Computed values

YAgSnS3 in #62; r²SCAN; mean Bader charge (Ag): 0.35 e; mean Bader charge (Y): 2.03 e; mean Bader charge (Sn): 1.00 e; mean Bader charge (S): -1.13 e
Cs2TlNpBr6 in #59; r2SCAN+U; calculated band gap: 2.78 eV
rhombohedral LiNbO3 in #161, biaxially strained by +1% in the (0001) plane; LDA; calculated smallest direct gap: 3.578 eV [experimental value: unstrained LiNbO3 (R3c): smallest direct gap = 4.3 eV (single crystal, 298 K, direct transition)]
CrGeO4 in #65, temperature: 300; r²SCAN; share of the heat-carrying phonons' scattering that is by four-phonon collisions at 300 K by the Boltzmann equation in r2SCAN: 3.1 %; free path beyond which half of the heat is carried at 300 K by the Boltzmann equation in r2SCAN: 38.9 nm; rise in the lattice thermal conductivity in r2SCAN at 300 K with one isotope of each element: 2.38 %